LaNb6Sn6 (#71) | r2SCAN meta-GGA | per-atom electron population of the occupied La(5d) states 2.4 | EF-referenced center of mass of the occupied La 5d partial DOS -2.12 eV | per-atom electron population of the occupied La(4f) states 0.1 | EF-referenced center of mass of the occupied La 4f partial DOS -1.54 eV | per-atom electron population of the occupied Nb(4d) states 4.3 | EF-referenced center of mass of the occupied Nb 4d partial DOS -1.87 eV
W2CrRh9 (#123) | r2SCAN meta-GGA | per-atom electron population of the occupied W(5d) states 4.7 | EF-referenced center of mass of the occupied W 5d partial DOS -3.66 eV | per-atom electron population of the occupied Cr(3d) states 4.8 | EF-referenced center of mass of the occupied Cr 3d partial DOS -1.96 eV | per-atom electron population of the occupied Rh(4d) states 8.2 | EF-referenced center of mass of the occupied Rh 4d partial DOS -3.21 eV
KNa4Br5 (#12) | r²SCAN+rVV10 | per-atom electron population of the occupied K(3p) states 6.0 | occupied K 3p band center relative to the valence band maximum -11.41 eV | per-atom electron population of the occupied Br(4p) states 5.7 | occupied Br 4p band center relative to the valence band maximum -0.81 eV
Li2Cr2PaO7 (#8) | r²SCAN+U | per-atom electron population of the occupied O(2p) states 4.9 | occupied O 2p band center relative to the valence band maximum -3.70 eV
MgAgZn (#74) | r2SCAN meta-GGA | per-atom electron population of the occupied Ag(4d) states 9.9 | EF-referenced center of mass of the occupied Ag 4d partial DOS -5.38 eV | per-atom electron population of the occupied Zn(3d) states 10 | EF-referenced center of mass of the occupied Zn 3d partial DOS -7.63 eV
Y2Ge2Bi (#127) | r2SCAN meta-GGA | per-atom electron population of the occupied Y(4d) states 2.1 | EF-referenced center of mass of the occupied Y 4d partial DOS -2.69 eV | per-atom electron population of the occupied Ge(4s) states 1.4 | EF-referenced center of mass of the occupied Ge 4s partial DOS -8.77 eV | per-atom electron population of the occupied Ge(4p) states 2.9 | EF-referenced center of mass of the occupied Ge 4p partial DOS -3.07 eV
BaV2SiO8 (#12) | r2SCAN meta-GGA | per-atom electron population of the occupied O(2p) states 4.9 | occupied O 2p band center relative to the valence band maximum -2.42 eV
La12Ni6Bi (Im-3) | r2SCAN meta-GGA | per-atom electron population of the occupied La(5d) states 2.3 | EF-referenced center of mass of the occupied La 5d partial DOS -1.62 eV | per-atom electron population of the occupied La(4f) states 0.2 | EF-referenced center of mass of the occupied La 4f partial DOS -1.48 eV | per-atom electron population of the occupied Ni(3d) states 8.8 | EF-referenced center of mass of the occupied Ni 3d partial DOS -2.14 eV
TmNi4Cd (F-43m) | r2SCAN meta-GGA | per-atom electron population of the occupied Tm(5d) states 2.7 | EF-referenced center of mass of the occupied Tm 5d partial DOS -2.69 eV | per-atom electron population of the occupied Ni(3d) states 8.9 | EF-referenced center of mass of the occupied Ni 3d partial DOS -1.76 eV | per-atom electron population of the occupied Cd(4d) states 9.9 | EF-referenced center of mass of the occupied Cd 4d partial DOS -9.15 eV
PtF5 (#15) | r²SCAN+rVV10 | per-atom electron population of the occupied Pt(5d) states 7.1 | occupied Pt 5d band center relative to the valence band maximum -4.53 eV | per-atom electron population of the occupied F(2p) states 5.4 | occupied F 2p band center relative to the valence band maximum -3.25 eV
Ba3FeO4 (#167) | r²SCAN+U | per-atom electron population of the occupied Ba(5p) states 5.9 | occupied Ba 5p band center relative to the valence band maximum -11.45 eV | per-atom electron population of the occupied Fe(3d) states 6.2 | occupied Fe 3d band center relative to the valence band maximum -3.33 eV | per-atom electron population of the occupied O(2p) states 5.3 | occupied O 2p band center relative to the valence band maximum -1.83 eV
La3Ga4Si6 (#164) | r2SCAN meta-GGA | per-atom electron population of the occupied Ga(4p) states 1.9 | EF-referenced center of mass of the occupied Ga 4p partial DOS -4.33 eV | per-atom electron population of the occupied Si(3p) states 2.8 | EF-referenced center of mass of the occupied Si 3p partial DOS -3.29 eV